Computed values

Ba3CaPd2 (space group C2/m); r2SCAN+rVV10; exfoliation energy 34.4 meV/Å²; exfoliation energy 200 meV/atom; layer states at Fermi level 0.87 per eV per atom; layer work function 2.29 eV; layer net moment 0.19 μB per formula unit
Ca2In2S5 (space group P-3m1); r2SCAN+rVV10; exfoliation energy 16.7 meV/Å²; exfoliation energy 26 meV/atom; layer ionisation energy 5.89 eV; layer electron affinity 4.54 eV; layer thickness between outermost nuclei 13.18 Å
BaSrIr (space group P2₁/m); r2SCAN+rVV10; exfoliation energy 41.1 meV/Å²; exfoliation energy 187 meV/atom; exfoliation energy from a better stacking 42.2 meV/Å²; layer states at Fermi level 0.54 per eV per atom; layer work function 2.57 eV
Gd₂GeCl₂ (space group P-3m1); r2SCAN+rVV10; exfoliation energy 13.8 meV/Å²; exfoliation energy 41 meV/atom; layer ionisation energy 4.52 eV; layer electron affinity 4.13 eV; layer thickness between outermost nuclei 6.41 Å
MgPuCl6 (space group C2/m); r2SCAN+rVV10; exfoliation energy 12.5 meV/Å²; exfoliation energy 61 meV/atom; layer ionisation energy 7.83 eV
SbSeS₅ (space group P1); r2SCAN+rVV10; exfoliation energy 14.9 meV/Å²; exfoliation energy 66 meV/atom; layer step in vacuum level 0.45 eV
Ni₁₂GaTe₂₀Br₃ (space group P-3m1); r2SCAN+rVV10; exfoliation energy 8.8 meV/Å²
NiAsSe₃ (space group C2/m); r2SCAN+rVV10; exfoliation energy 19.1 meV/Å²; exfoliation energy without the dispersion term 3.93 meV/Å²
FeNbTe5 (space group P21/m); r2SCAN+rVV10; exfoliation energy 24.5 meV/Å²; exfoliation energy 73 meV/atom; layer states at Fermi level 0.37 per eV per atom; layer work function 4.46 eV; layer thickness between outermost nuclei 8.23 Å
Ti3NbSe8 (space group R-3m); r2SCAN+rVV10; exfoliation energy 20.3 meV/Å²; exfoliation energy 73 meV/atom; exfoliation energy from a better stacking 23.0 meV/Å²; layer states at Fermi level 0.48 per eV per atom; layer work function 5.33 eV
HfMo₂O₈ (space group C2/m); optB86b-vdW; exfoliation energy 30.3 meV/Å²
C₃₀H₂₀Co₂N₆O₈ (space group P-1); r2SCAN+rVV10; exfoliation energy 15.1 meV/Å²; exfoliation energy 18 meV/atom; layer ionisation energy 3.81 eV; layer electron affinity 2.38 eV